Calculated properties

- Ba2Rh in P-3m1: PET-OMAD-S (machine-learned potential) unit cell volume 128.3 Å³, number of formula units Z 1
- MgCd2Zn3O6 in Pmmm: MACE-MPA-0 (machine-learned potential) conventional cell volume 136.5 Å³, number of formula units Z 1
- orthorhombic Hf2 Ti1 in Cmmm, orthorhombic: HSE06 volume of the unit cell (Z = 4) 251.5 Å³, volume per atom 20.96 Å³
- tetragonal As1 In4 N1 P2 in P4̄2m, tetragonal: LDA unit cell volume (8 atoms) 182.1 Å³